First-principles data

| compound | space group | case | theory | ΔE_H* (RPA) [eV] |
|---|---|---|---|---|
| η-Hf3N2 (0001) | No. 166 | sites: 1 | RPA, on RPBE's structures | -1.22 |